Calculated properties

| Compound | Functional | Remark | Result | experiment |
|---|---|---|---|---|
| R-3m KSmS2(10-14) on F-43m InP(110) | r2SCAN+rVV10 with HSE06 band edges | 4f levels left out | valence band lineup (KSmS₂ measured from InP) -1.23 eV; conduction band lineup (KSmS₂ measured from InP) 0.476 eV | - |
| rhombohedral CaCN₂ (011̄2) with a tetragonal XeF₂ (101) overlayer, coincidence cell 2 | r2SCAN+rVV10 with HSE06 band edges | - | valence band lineup (XeF₂ measured from CaCN₂) -2.77 eV; conduction band lineup (XeF₂ measured from CaCN₂) -3.75 eV | - |
| cubic BaO (100) with an orthorhombic YCuS₂ (100) overlayer | r2SCAN+rVV10 with HSE06 band edges | - | valence band lineup (YCuS₂ measured from BaO) 0.0866 eV; conduction band lineup (YCuS₂ measured from BaO) -0.489 eV | - |
| cubic GaAs (110) with a cubic GaN (110) overlayer | r2SCAN+rVV10 with dielectric-dependent hybrid r2SCAN band edges | this method missed its lab check | valence band lineup (GaN measured from GaAs) -1.93 eV; conduction band lineup (GaN measured from GaAs) 0.20 eV | the interface of GaAs with GaN (cubic): valence band offset 1.84 eV (GaAs's edge is the higher, XPS), conduction band offset 0.9 eV (GaN's edge is the higher, film, approximate, from thermionic fit to SIS diode data, temperature-dependent I-V) |
| I-42d CuAlTe2(110) on F-43m CuI(110) | DFT-HSE06 | not checked against measurements | valence band lineup (CuAlTe₂ measured from CuI) 0.43 eV; conduction band lineup (CuAlTe₂ measured from CuI) -0.01 eV | - |
| Fm-3m KCl(110) on Pm-3m LaAlO3(110) | r2SCAN+rVV10 with HSE06 band edges | - | valence band lineup (KCl measured from LaAlO₃) -1.47 eV; conduction band lineup (KCl measured from LaAlO₃) 0.257 eV | - |
| tetragonal NiF₂ (100) with a trigonal ZrS₂ (0001) overlayer | r2SCAN+rVV10 with HSE06 band edges | - | valence band lineup (ZrS₂ measured from NiF₂) 2.19 eV; conduction band lineup (ZrS₂ measured from NiF₂) -2.13 eV | - |
| cubic CrN (100) with a tetragonal AgAlSe₂ (101) overlayer | r2SCAN+rVV10 with HSE06 band edges | - | valence band lineup (AgAlSe₂ measured from CrN) -0.09 eV; conduction band lineup (AgAlSe₂ measured from CrN) 0.60 eV | - |